Simulation summary

compound & symmetry & case & functional & remark & result \\
\hline
HgCd$_3$As$_2$Br$_2$ & #10 & - & r²SCAN+rVV10 & - & energy separation to the next conduction band at the CBM 1.25 eV; minimum VB1–VB2 splitting over states near the VBM 0.19 eV; hole effective mass in the lightest direction 0.16 m0; largest principal effective mass of holes 2.82 m0; energy separation between the VBM and the opposite-spin valence band edge 0.00 eV; splitting between the top two valence bands at the VBM 1.04 eV \\
HfVAlC & #186 & - & DFT (PBEsol) & - & net spin moment 0.0 μ_B/atom \\
bridgmanite (MgSiO3) & Pnma & (111) surface & r²SCAN+U & - & surface energy 1.1 J/m^2 \\
Na$_2$C$_6$O$_6$S$_2$Cl$_4$·2H$_2$O & #14 & - & r²SCAN+rVV10 & - & average atomic basin volume of sodium from Bader analysis 8.6 Å^3; average atomic basin volume of hydrogen from Bader analysis 2.0 Å^3; average atomic basin volume of carbon from Bader analysis 9.1 Å^3; average atomic basin volume of oxygen from Bader analysis 17.6 Å^3; average atomic basin volume of sulfur from Bader analysis 5.0 Å^3; average atomic basin volume of chlorine from Bader analysis 24.9 Å^3 \\
K$_7$NbP$_4$ & #31 & - & HSE06 hybrid DFT & - & theoretical E$_g$ 2.1 eV \\
Sc$_5$Sn$_2$Si$_2$ & #64 & - & r2SCAN meta-GGA & - & ρλ along the worst axis 65.4 ×10⁻¹⁶ Ω m² \\
PdIrTe4 & P2/m & - & r²SCAN+rVV10 & metallic, and in good metals electrons carry most of the heat & K/G 1.96; longitudinal sound velocity 3.34 km s⁻¹; v$_t$ 1.84 km s⁻¹; Debye-averaged speed of sound 2.05 km s⁻¹; Debye characteristic temperature 210 K; theoretical minimum κ$_L$ 0.46 W/m-K \\
vertical Mo$_{0.5}$W$_{0.5}$S$_2$/MoS$_2$ heterostructure of monolayers & - & - & HSE06 with r²SCAN's spin-orbit shift & - & theoretical energy gap of the bottom layer 2.07 eV; theoretical energy gap of the top layer 2.05 eV \\
CsZnP & P63/mmc & - & DFT-LDA & - & min. optical phonon freq. at Γ (imag. as negative) 43.50 cm-1 \\
CaSO$_4$ (100) (Cmcm) on top of BaGeF$_6$ (11-20) (R-3m) & - & - & r²SCAN+rVV10 & - & work of separation W$_{sep}$ 0.29 J/m^2; shortest interatomic distance across the interface 2.44 angstrom; interface dipole (ID) 0.18 eV \\
indium(I) chloride & #63 & - & r²SCAN+rVV10 & - & dE_g/dP -285 meV/GPa; theoretical volume deformation potential of the band gap a$_V$ 5.77 eV; theoretical V(∂E$_g$^dir/∂V) 5.02 eV; hydrostatic bulk modulus 20.2 GPa \\
potassium tetrachlorogallate & #52 & at 300 K & r²SCAN+rVV10 & - & phonon frequency below which 50% of the heat is carried for a grain size of 100 nm 29 cm-1; phonon frequency below which 90% of the heat is carried for a grain size of 100 nm 109 cm-1 \\
Ag$_3$SbF$_8$ & #21 & - & r²SCAN+rVV10 & - & principal component of the electric field gradient at the antimony site -4.61 ×10²¹ V/m²; Sb quadrupolar asymmetry parameter η$_Q$ 0.87; magnitude of the Sb quadrupole coupling constant 60.5 MHz; highest-frequency Sb NQR line 16.3 MHz \\
SrLa$_2$MgCo & #123 & - & r2SCAN meta-GGA & - & ε$_2$^inter(3 eV) 8.6; ε$_2$^inter(5 eV) 3.4 \\
CaLa4Y5 & C2/m & - & r2SCAN meta-GGA & - & net spin moment 0.0 μ_B/atom \\
SrAgSF & P4/nmm & - & r2SCAN meta-GGA & - & r2SCAN electron-phonon coupling constant λ at a doping of 0.05 electrons per atom 0.59; r2SCAN logarithmically averaged phonon energy ħω_log with 0.05 added electrons per atom 9.7 meV; r2SCAN-based critical temperature for superconductivity in anisotropic theory under n-type doping of 0.05 electrons per atom 2.3 K; superconducting critical temperature T$_c$ with 0.05 added electrons per atom in r2SCAN 2.3 K \\